Simulation summary

compound & theory & interfacial energy per unit area (γ_int) [J/m2] \\
\hline
diplatinum silicide deposited on AlGaN₂(10-10) & r2SCAN & 1.48 \\
RhSn deposited on InGaAs₂(001) & r2SCAN & 0.85 \\
Ag₃Sn deposited on germanium(110) & r2SCAN & 0.76 \\
pentatitanium trisilicide deposited on silicon(001), with Sr segregated at the interface & r2SCAN & 0.83 \\
Os on InGaP2(110) & r2SCAN & 1.69 \\
RhAs on Si(111) & r2SCAN & 0.12 \\
Nb₃Ga deposited on c-BN(110) & r2SCAN & 3.40 \\
strontium monogermanide deposited on 6H-SiC(000-1) & r2SCAN & 1.70 \\